Simulation summary

1. Sc2SiTe in R-3m: GGA-PBEsol density 4.60 g/cm³, energy above competing phases 89 meV/atom, states at Fermi level 0.21 per eV per atom
2. Tb5As4Te in #71: r2SCAN meta-GGA density 7.89 g/cm³, energy above competing phases 16 meV/atom, states at Fermi level 0.18 per eV per atom
3. LaAl3Te6 in #15: r2SCAN+rVV10 density 4.94 g/cm³
4. OsSe6 in #15: r2SCAN+rVV10 density 6.51 g/cm³, energy above competing phases 95 meV/atom, cohesive energy 3.57 eV/atom, states at Fermi level 0.06 per eV per atom